DFT results

Calculations on Si-I with spline MEAM (force field) yield a cell volume V (8 atoms) of 160.2 Å³ and a volume per atom of 20.03 Å³.
Calculations on SnGe2N4 [Imma] with PBE yield a cell volume V of 318.9 Å³, a number of formula units Z of 4 and a volume per atom of 11.39 Å³.
Calculations on hübnerite (MnWO4) with HSE06 yield a cell volume V (12 atoms) of 139.1 Å³ and a volume per atom of 11.59 Å³.
With r2SCAN, we obtain for Cs2YAlF6 [Fm-3m] a cell volume V of 833.6 Å³ and a number of formula units Z of 4.
Calculations on beta-CuCNS [R3m] with HSE06 yield a cell volume V (hexagonal axes) of 216.3 Å³ and a number of atoms in the cell of 12.
With PET-OMAD-S (machine-learned potential), we obtain for Sc2S3 [R-3c] a cell volume V (hexagonal axes, 30 atoms) of 616.9 Å³ and a volume per atom of 20.56 Å³.
Calculations on Ge2IrO6 [P42/mnm] with r2SCAN yield a cell volume V of 176.8 Å³ and a number of formula units Z of 2.
Calculations on Ti6Si2B [P-62m] with r2SCAN yield a cell volume V (Z = 1) of 131.2 Å³.
Calculations on SiGe3O8 [Cc] with r2SCAN yield a cell volume V of 612.8 Å³ and a number of formula units Z of 4.
Calculations on Cu2Ge2Te3 [P32] with r2SCAN+rVV10 yield a cell volume V of 1086 Å³ and a number of atoms in the cell of 42.
With r2SCAN, we obtain for Ba2CuSe3 [P4/nmm] a cell volume V of 1407 Å³ and a number of formula units Z of 8.
Calculations on Bi3O4F [P2/c] with r2SCAN yield a cell volume V (16 atoms) of 289.4 Å³.
Calculations on Si3As4 [P31c] with PET-MAD-S 1.6+D3(BJ) (machine-learned potential) yield a cell volume V (28 atoms) of 639.6 Å³ and a volume per atom of 22.84 Å³.
Calculations on Li6Mg6Ge4Se13 [I-43m] with r2SCAN+rVV10 yield a cell volume V of 1426 Å³ and a number of formula units Z of 2.
Calculations on AgNbWAl9 [Fmm2] with PBEsol yield a cell volume V of 751.0 Å³ and a number of atoms in the cell of 48.
Calculations on CdC6O2N10H8 [P21/c] with r2SCAN+rVV10 yield a cell volume V of 619.4 Å³ and a number of atoms in the cell of 54.